Calculated properties

[r2SCAN+rVV10] monoclinic Pb2HgO2Cl2 (No. 12): C46 = -3.2 GPa
[r2SCAN] Ir6ZnGa5 (Immm): C44 = 95.4 GPa, C55 = 97.3 GPa, C66 = 96.6 GPa
[r2SCAN] tetragonal Cu2AuGaS4 (No. 121): C11 = 91.6 GPa, C12 = 86.8 GPa, C13 = 76.7 GPa, C33 = 101 GPa, C44 = 25.4 GPa, C66 = 38.4 GPa
[r2SCAN] hexagonal ScZrSi (No. 189): C11 = 197 GPa, C12 = 71.4 GPa, C13 = 74.3 GPa, C33 = 157 GPa, C44 = 85.4 GPa
[r2SCAN+rVV10] Y5InSe4 (I4/m): C16 = 24.3 GPa
[r2SCAN] triclinic Mg2Pd6BP (No. 2): C45 = 2.2 GPa, C46 = -3.0 GPa, C56 = -12.7 GPa
[r2SCAN] monoclinic BaMg3Zn (No. 11) (remark: elastically unstable): C46 = 11.9 GPa
[r2SCAN+rVV10] rhombohedral In4SnSe8 (No. 160): C11 = 78.0 GPa, C12 = 35.3 GPa, C13 = 28.5 GPa, C33 = 90.6 GPa, C44 = 14.3 GPa, C14 = 10.9 GPa
[r2SCAN+U] monoclinic Li2CrCl4 (No. 15): C11 = 42.6 GPa, C12 = 26.6 GPa, C13 = 22.6 GPa, C22 = 41.2 GPa, C23 = 22.5 GPa, C33 = 35.5 GPa
[r2SCAN] orthorhombic Y4SnCBi (No. 63): C11 = 134 GPa, C12 = 30.4 GPa, C13 = 41.1 GPa, C22 = 150 GPa, C23 = 30.9 GPa, C33 = 134 GPa
[r2SCAN+rVV10] monoclinic Nb2PtSe2S4 (No. 12): C44 = 22.9 GPa, C55 = 19.1 GPa, C66 = 12.3 GPa, C15 = 2.6 GPa, C25 = 4.3 GPa, C35 = 22.9 GPa
[r2SCAN] tetragonal Mg2CoAuN (No. 123): C11 = 185 GPa, C12 = 53.8 GPa, C13 = 77.3 GPa, C33 = 321 GPa, C44 = 63.5 GPa, C66 = 55.5 GPa
[r2SCAN+rVV10] orthorhombic AlCrS3 (No. 36): C11 = 142 GPa, C12 = 18.9 GPa, C13 = 43.1 GPa, C22 = 45.5 GPa, C23 = 13.3 GPa, C33 = 160 GPa
[r2SCAN] hexagonal Hf6PtTe2 (No. 189): C11 = 217 GPa, C12 = 97.4 GPa, C13 = 100 GPa, C33 = 194 GPa, C44 = 67.4 GPa
[r2SCAN+rVV10] Sr3ScBi3 (C2/m): C46 = 3.7 GPa
[r2SCAN] tetragonal Ti4WRu3 (No. 123): C11 = 389 GPa, C12 = 152 GPa, C13 = 134 GPa, C33 = 383 GPa, C44 = 90.6 GPa, C66 = 87.9 GPa